Computed values

tetragonal Zr3Au2In (#123) | r2SCAN meta-GGA (remark: metallic, and in good metals electrons carry most of the heat) | electronic part of the thermal conductivity at 300 K derived from the electrical resistivity via the W–F law 21 W/m-K | B/G 2.86 | longitudinal acoustic velocity 3.95 km s⁻¹ | vt 1.93 km s⁻¹ | average sound speed v_avg 2.17 km s⁻¹ | θD 236 K | minimum lattice thermal conductivity 0.58 W/m-K
monoclinic Zr2CoNi (#11), (001) in-plane biaxial strain of +1% | EAM (force field) (remark: doubtful: it relaxed to a cell whose proportions differ from the given one's by over 8%; without LO-TO splitting) | highest-frequency Γ mode without LO–TO splitting 271 1/cm
C2H2O4Pb (P212121) | r2SCAN+rVV10 | me* 7.70 m_e
orthorhombic LiO2, (001) face, LiO2 termination above LiO2 | r2SCAN meta-GGA | calculated E_gap at the surface 0.39 eV
Heusler Ru2TiSn, electron transport | HSE06 with spin–orbit coupling | maximum power factor per unit relaxation time (PF/τ) at 300 K 46 ×10¹⁰ W/(m K² s) | maximum power factor per unit relaxation time (PF/τ) at 600 K 86 ×10¹⁰ W/(m K² s) | maximum power factor per unit relaxation time (PF/τ) at 900 K 110 ×10¹⁰ W/(m K² s)
tetragonal YSc2Pt3 (#123) | r2SCAN meta-GGA | shear elastic modulus 43.5 GPa | Young's modulus 118 GPa | Poisson ratio (ν) 0.36 | ρ 11.2 g/cc | bulk modulus 139 GPa | elastic anisotropy (universal index) 0.05
AlN, substitutional platinum impurity at the aluminum site | r2SCAN with HSE06 band edges | number of unpaired electrons per defect of charge +3 0.00 | number of unpaired electrons per defect of charge +2 1 | number of unpaired electrons per defect of charge +1 2 | number of unpaired electrons per defect of charge 0 3 | number of unpaired electrons per defect of charge -1 2 | number of unpaired electrons per defect of charge -2 1
hexagonal LaPd4Al6 (#187) | r2SCAN meta-GGA | CIELAB lightness 81 | CIELAB a* 0.00 | b* value 10 | chroma (C*ab) 10